Computed values

Task: estimate the a hydrogen-like model (on r²SCAN+rVV10's band mass) result for a C substitutional on N in WSi2N4 (R3m, No. 160) (remark: a hydrogen-like estimate).
Answer: defect's acceptor level by HSE06, above the valence-band top 0.17 eV and defect's deepest level by HSE06, from the nearer band edge 0.17 eV